Calculated properties

InGa5Se5S in Cm, P = 2 GPa; r²SCAN+D3(BJ); maximum distance from Se to its first-shell neighbors: 2.617 angstrom; ΔV/V: -5.569 %
Hg2STe in I-42d, I substituting for S (IS), sublattice concentration 1/8; PET-MAD-S 1.6 (machine-learned potential); substitution energy: -0.35 eV